First-principles data

RPBE predicts that a (111)-oriented Pd7Te surface in Fm-3m has an oxygen adsorption energy calculated with the RPBE functional of 1.614 eV, a DFT-RPBE OOH adsorption energy of 4.04 eV and a difference in adsorption energy (O minus OOH) calculated with the RPBE functional of -2.43 eV. RPBE gives a (110)-oriented FeCo2 surface in P4/mmm an oxygen adsorption energy calculated with the RPBE functional of -0.375 eV.